DFT results

Calculations on fergusonite lutetium niobate with HSE06 yield a cell volume (Z = 4) of 286.4 Å³ and a volume per atom of 11.93 Å³.
With r²SCAN+D3(BJ)-ATM, we obtain for Y₅O (space group R3̄m) a cell volume (hexagonal axes, Z = 3) of 474.7 Å³.
Calculations on HfSnS4 (space group P2/m) with r²SCAN+rVV10 yield a cell volume of 137.5 Å³ and a number of formula units Z of 1.
With HSE12, we obtain for NbMn₂CuO₆ (space group R3) a cell volume (hexagonal axes) of 330.4 Å³, a number of formula units Z of 3 and a volume per atom of 11.01 Å³.